Computed values

When monoclinic HfSnO4 (space group P2/c) is calculated with r²SCAN, of the electrons alone, at long wavelengths, the birefringence is 0.057 and the index of refraction is 2.057.
We ran r²SCAN, of the electrons alone, at long wavelengths on tetragonal In2SeS2 (space group I4_1md) and found that its birefringence is 0.056 and its index of refraction is 2.189.
We ran HSE06, of the electrons alone, at long wavelengths on scheelite-type SrWO4 and found that its birefringence is 0.006 and its index of refraction is 1.785. Experiment gives it a refractive index of 1.8618 (at 589 nm, in the basal plane).
We ran r²SCAN, of the electrons alone, at long wavelengths on Li2ZnNb4O12 (space group P1) and found that its birefringence is 0.076 and its index of refraction is 2.245.
When rhombohedral Ba3Lu4O9 (space group R3) is calculated with r²SCAN0, of the electrons alone, at long wavelengths, the birefringence is 0.024 and the index of refraction is 1.902.
When double perovskite Ca2AlNbO6 is calculated with r²SCAN (remark: of the electrons alone, at long wavelengths), the birefringence is 0.0159.
When V7SbO20 (space group P1) is calculated with r²SCAN, of the electrons alone, at long wavelengths, the birefringence is 0.504 and the index of refraction is 2.675.
We ran PBE0, of the electrons alone, at long wavelengths on KLa3Lu2Ti2O12 (space group Pn-3) and found that its birefringence is 0.000 and its index of refraction is 2.109.
When monoclinic Ca2Ge3O8 (space group C2/m) is calculated with r²SCAN, of the electrons alone, at long wavelengths, the birefringence is 0.094 and the index of refraction is 1.846.
We ran r²SCAN, of the electrons alone, at long wavelengths on monoclinic Sc2Si4O11 (space group C2/c) and found that its birefringence is 0.059 and its index of refraction is 1.753.